First-principles data

r²SCAN run on KNaZn2P2 (Pmma) (remark: without LO-TO splitting) finished: top optical phonon = 361 cm⁻¹
r²SCAN+rVV10 run on zinc-blende CdTe (F-43m), pressurized to 4 GPa finished: computed band gap = 1.42 eV [measured: CdTe (F-43m) at ambient pressure: band gap 1.4 eV (298 K, direct)]
PBE run on PtAu (P4/mmm) (remark: doubtful) finished: density of states within about 0.4 eV of the Fermi level = 0.814 states/eV per atom
r²SCAN run on LuAgSe2 (P3m1) finished: energy of formation = -1.34 eV per atom